r2SCAN+rVV10 with HSE06 band edges predicts that Mg on As's site in As2Se3 (space group P-1) (site 2i at 0.06 0.13 0.16, in the growth that favours it most) (remark: further charges may be stable) has a charge-state +1 formation energy (E<sub>F</sub> at the VB maximum) of 1.21 eV and a charge-state -1 formation energy (E<sub>F</sub> at the VB maximum) of 2.23 eV.
r2SCAN+U predicts that KPbMoF<sub>6</sub> (space group P-31c, trigonal) has a saturation magnetization of 0.21 T.
DFT-r2SCAN gives CaPt3P (space group P4mm) an average Ca Bader charge of 1.46 e, an average Pt Bader charge of -0.54 e and an average P Bader charge of 0.17 e.
MN15-L gives ZrTa<sub>2</sub>Fe<sub>3</sub> (space group P4/mmm, tetragonal) ((001)-plane biaxial strain: +2.4%, cell clamped out of plane) a mean density of states in a window of roughly ±0.2 eV centred on E<sub>F</sub> of 0.638 states/eV per atom, a DOS spin polarization near E<sub>F</sub> of 7.65 % and a highest spin moment of any atom of 2.632 μB.